{"formula": "LiNiInF₆", "sg": "P4₂nm", "xc": "r2SCAN+U", "V_zz(Li) [×10²¹ V/m²]": -0.038, "EFG asymmetry (Li)": 0.43, "size of the Li NMR quadrupolar coupling C_Q [MHz]": 0.037, "highest-frequency Li NQR line [MHz]": 0.019, "V_zz(Ni) [×10²¹ V/m²]": -0.80, "EFG asymmetry (Ni)": 0.27}
{"formula": "TaFe₄Pt", "sg": "F4̄3m", "xc": "DFT-r2SCAN", "V_zz(Ta) [×10²¹ V/m²]": 0.00, "V_zz(Fe) [×10²¹ V/m²]": -5.42, "EFG asymmetry (Fe)": 0.00, "V_zz(Pt) [×10²¹ V/m²]": 0.00}
{"formula": "Zn8GaAl6", "sg": "P-3", "xc": "DFT-r2SCAN", "V_zz(Ga) [×10²¹ V/m²]": 6.42, "EFG asymmetry (Ga)": 0.00, "size of the Ga NMR quadrupolar coupling C_Q [MHz]": 26.5, "highest-frequency Ga NQR line [MHz]": 13.3, "V_zz(Al) [×10²¹ V/m²]": -1.18, "EFG asymmetry (Al)": 0.62}
{"formula": "Rh₅AgGa₄", "sg": "P4/mmm", "xc": "DFT-r2SCAN", "V_zz(Ag) [×10²¹ V/m²]": 1.39, "EFG asymmetry (Ag)": 0.00}